Simulation summary

r2SCAN predicts that barium orthoborate (Ba3(BO3)2) (R-3c, rhombohedral) has an energy above the convex hull of 7 meV atom⁻¹, an atomisation energy per atom of 6.25 eV/atom and a D_calc of 4.98 g/cm^3.
r2SCAN+rVV10 predicts that CaMo2O11Se2 (P-1, triclinic) has an energy above the convex hull of 2 meV atom⁻¹, an atomisation energy per atom of 5.05 eV/atom and a D_calc of 4.22 g/cm^3.
r2SCAN+rVV10 predicts that C6H4AgN5 (P-1) has an energy above the convex hull of 303 meV atom⁻¹, an atomisation energy per atom of 5.02 eV/atom and a D_calc of 2.56 g/cm^3.
r2SCAN+U gives AlCrO3 (R-3) an energy above the convex hull of 12 meV atom⁻¹ and a D_calc of 4.62 g/cm^3.
r2SCAN gives SrBaGe (Pnma, orthorhombic) an energy above the convex hull of 0.0 meV atom⁻¹, an atomisation energy per atom of 3.23 eV/atom and a D_calc of 4.51 g/cm^3.
r2SCAN+rVV10 predicts that C6H18Cl4P2W (P21/c, monoclinic) has an energy above the convex hull of 5 meV atom⁻¹, an atomisation energy per atom of 3.91 eV/atom, a D_calc of 2.22 g/cm^3 and a formation enthalpy with spin-orbit coupling of -0.395 eV/atom.
r2SCAN+rVV10 gives Ba3Bi6GeSe13 (P21/m) an energy above the convex hull of 9 meV atom⁻¹, an atomisation energy per atom of 3.62 eV/atom, a D_calc of 6.80 g/cm^3 and a formation enthalpy with spin-orbit coupling of -0.896 eV/atom.
r2SCAN+rVV10 gives SnCs2S14 (P21/c, monoclinic) an energy above the convex hull of 0.0 meV atom⁻¹, an atomisation energy per atom of 3.25 eV/atom, a D_calc of 2.95 g/cm^3 and a formation enthalpy with spin-orbit coupling of -0.424 eV/atom. In the lab, it shows a density of 2.92 g/cm³ (monoclinic, single crystal, X-ray density).
r2SCAN predicts that GaMnCuSe3 (Cm, monoclinic) has an energy above the convex hull of 22 meV atom⁻¹, an atomisation energy per atom of 3.60 eV/atom and a D_calc of 5.15 g/cm^3.
r2SCAN+rVV10 predicts that Rb3BrCl2 (Immm) has an energy above the convex hull of 9 meV atom⁻¹, an atomisation energy per atom of 3.27 eV/atom and a D_calc of 3.07 g/cm^3.
r2SCAN gives PbHClF2 (P21/m, monoclinic) an energy above the convex hull of 0.0 meV atom⁻¹, an atomisation energy per atom of 3.52 eV/atom, a D_calc of 6.03 g/cm^3 and a formation enthalpy with spin-orbit coupling of -1.806 eV/atom.
r2SCAN gives CuAgLa2O2Te2 (P-4m2, tetragonal) an energy above the convex hull of 29 meV atom⁻¹, an atomisation energy per atom of 5.18 eV/atom, a D_calc of 7.11 g/cm^3 and a formation enthalpy with spin-orbit coupling of -2.069 eV/atom.
r2SCAN gives TaMn2Na3Se6 (C2/m, monoclinic) an energy above the convex hull of 22 meV atom⁻¹, an atomisation energy per atom of 3.82 eV/atom, a D_calc of 5.19 g/cm^3 and a formation enthalpy with spin-orbit coupling of -1.084 eV/atom.
r2SCAN+rVV10 predicts that Mg4ZnO6H2 (P-3m1, trigonal) has an energy above the convex hull of 27 meV atom⁻¹, an atomisation energy per atom of 4.72 eV/atom and a D_calc of 3.78 g/cm^3.
r2SCAN predicts that Bi2ZnZrO6 (R3) has an energy above the convex hull of 74 meV atom⁻¹, an atomisation energy per atom of 4.89 eV/atom, a D_calc of 8.06 g/cm^3 and a formation enthalpy with spin-orbit coupling of -1.924 eV/atom.
r2SCAN+rVV10 predicts that Fr3P2Cl9 (P-3m1, trigonal) has an energy above the convex hull of 0.0 meV atom⁻¹, a D_calc of 4.16 g/cm^3 and a formation enthalpy with spin-orbit coupling of -1.483 eV/atom.
r2SCAN+rVV10 gives Na2Cd3Br8 (C2/m) an energy above the convex hull of 30 meV atom⁻¹, an atomisation energy per atom of 2.64 eV/atom and a D_calc of 4.53 g/cm^3.
r2SCAN predicts that BiK3F6 (P21/c, monoclinic) has an energy above the convex hull of 18 meV atom⁻¹, an atomisation energy per atom of 3.85 eV/atom, a D_calc of 3.80 g/cm^3 and a formation enthalpy with spin-orbit coupling of -2.783 eV/atom.
r2SCAN+rVV10 gives C8H10MnN12 (P-1, triclinic) an energy above the convex hull of 242 meV atom⁻¹, an atomisation energy per atom of 4.70 eV/atom and a D_calc of 1.77 g/cm^3.
r2SCAN+rVV10 gives Sn7F16 (C2/c, monoclinic) an energy above the convex hull of 5 meV atom⁻¹, an atomisation energy per atom of 4.19 eV/atom, a D_calc of 4.97 g/cm^3 and a formation enthalpy with spin-orbit coupling of -2.513 eV/atom.
r2SCAN gives Ag5ClF4 (I4/m, tetragonal) an energy above the convex hull of 7 meV atom⁻¹, an atomisation energy per atom of 2.97 eV/atom and a D_calc of 6.79 g/cm^3.
r2SCAN+U gives NbMnSr2O6 (C2/m, monoclinic) an energy above the convex hull of 0.0 meV atom⁻¹ and a D_calc of 5.55 g/cm^3.
r2SCAN+rVV10 predicts that KHg2AuCl8 (P-1) has an energy above the convex hull of 48 meV atom⁻¹, an atomisation energy per atom of 2.35 eV/atom, a D_calc of 4.56 g/cm^3 and a formation enthalpy with spin-orbit coupling of -0.960 eV/atom.
r2SCAN+U gives Li2V(CO3)2 (P21/c) an energy above the convex hull of 65 meV atom⁻¹ and a D_calc of 2.73 g/cm^3.